Sr3O2I2 (C2/m, no. 12) by DD-r2SCANH with spin-orbit coupling => difference between the lowest direct and fundamental band gaps (E_dir − E_g) in DD-r2SCANH 0.00 eV
Ac2NiPd (Pmma, no. 51) by r²SCAN => average volume per atom 26.9 Å^3/atom
MgGeN2 (R-3m, no. 166) by GGA-PBEsol (remark: without LO-TO splitting) => top zone-centre optical mode 670 cm⁻¹
KNiCoSe2 (C222, no. 21) by r2SCAN+rVV10 => average volume per atom 20.3 Å^3/atom